Task: estimate the r2SCAN result for Au3In [Pm-3m].
Answer: energy above the convex hull 25 meV atom⁻¹, cohesive energy 3.28 eV atom⁻¹, density of states at the Fermi energy 0.30 per eV per atom, Sommerfeld constant without mass enhancement 2.80 mJ/(mol K²), mass per unit volume 15.93 g/cm³ and formation energy with SOC -0.115 eV atom⁻¹

Task: estimate the r2SCAN result for Heusler Ni2CuSn.
Answer: energy above the convex hull 39 meV atom⁻¹, cohesive energy 4.21 eV atom⁻¹, density of states at the Fermi energy 0.51 per eV per atom, Sommerfeld constant without mass enhancement 4.76 mJ/(mol K²), mass per unit volume 9.61 g/cm³ and formation energy with SOC -0.094 eV atom⁻¹

Task: estimate the r2SCAN result for Y2Pd3ZnAl4 [P-4m2].
Answer: energy above the convex hull 58 meV atom⁻¹, cohesive energy 4.42 eV atom⁻¹, density of states at the Fermi energy 0.62 per eV per atom, Sommerfeld constant without mass enhancement 14.5 mJ/(mol K²) and mass per unit volume 6.04 g/cm³

Q: What does r2SCAN+rVV10 give for La2Cr2Si2C [I4/mmm]?
A: The energy above the convex hull is 71 meV atom⁻¹, the cohesive energy is 5.19 eV atom⁻¹, the density of states at the Fermi energy is 0.63 per eV per atom, the Sommerfeld constant without mass enhancement is 10.36 mJ/(mol K²) and the mass per unit volume is 5.77 g/cm³.

Task: estimate the r2SCAN result for CaMnGe2 [P21/m].
Answer: energy above the convex hull 98 meV atom⁻¹, cohesive energy 3.70 eV atom⁻¹, density of states at the Fermi energy 0.40 per eV per atom, Sommerfeld constant without mass enhancement 3.80 mJ/(mol K²) and mass per unit volume 4.91 g/cm³

Task: estimate the r2SCAN result for ScRuAl3 [Pm-3m].
Answer: energy above the convex hull 6 meV atom⁻¹, cohesive energy 4.91 eV atom⁻¹, density of states at the Fermi energy 0.28 per eV per atom, Sommerfeld constant without mass enhancement 3.35 mJ/(mol K²) and mass per unit volume 4.67 g/cm³

Q: What does r2SCAN give for Y5In [P4/mmm]?
A: The energy above the convex hull is 55 meV atom⁻¹, the cohesive energy is 4.03 eV atom⁻¹, the density of states at the Fermi energy is 0.77 per eV per atom, the Sommerfeld constant without mass enhancement is 10.86 mJ/(mol K²) and the mass per unit volume is 4.98 g/cm³.

Q: What does r2SCAN+U+rVV10 give for Cs2KMnI6 [P-3m1]?
A: The energy above the convex hull is 83 meV atom⁻¹, the density of states at the Fermi energy is 0.19 per eV per atom, the Sommerfeld constant without mass enhancement is 4.4 mJ/(mol K²), the mass per unit volume is 4.03 g/cm³ and the formation energy with SOC is -1.247 eV atom⁻¹.